Simulation summary

r2SCAN gives SrMgAl2Ge2 (#164) a volume per atom of 21.6 Å3/atom.
r2SCAN predicts that Ca2PdZn3Ge4 (#115) has a volume per atom of 19.0 Å3/atom.